We ran r²SCAN on AlIrS (P213) and found that its unit cell volume is 201.2 Å³, its number of formula units Z is 4 and its volume per atom is 16.77 Å³.
We ran optB88-vdW on NaLiHSiB3O8 (P21/c, #14) and found that its conventional cell volume is 594.6 Å³ and its number of formula units Z is 4.
When Zr2GeSn (P3m1, #156) is calculated with GGA-PBE (remark: doubtful), the conventional cell volume is 192.7 Å³ and the number of formula units Z is 2.
When corundum-type Co4Nb2O9 is calculated with r²SCAN+D4, the unit cell volume is 320.7 Å³, the number of atoms in the cell is 30 and the volume per atom is 10.69 Å³.
When ZnIn2GeO6 (P-3m1, #164) is calculated with SevenNet-l3i5+D3(BJ) (machine-learned potential), the cell volume V (10 atoms) is 131.5 Å³.
We ran MACE-MPA-0 (machine-learned potential) on Nb4SiGe2Sn3 (Imm2) and found that its unit cell volume is 421.9 Å³ and its number of atoms in the cell is 20.
We ran r²SCAN+rVV10 on indium selenide chloride (InSeCl) (R3m, #160) and found that its conventional cell volume (hexagonal axes, 9 atoms) is 239.6 Å³.
When lead selenide (PbSe) (C2/m, #12) is calculated with GGA-PBE, the unit-cell volume (Z = 8) is 523.4 Å³.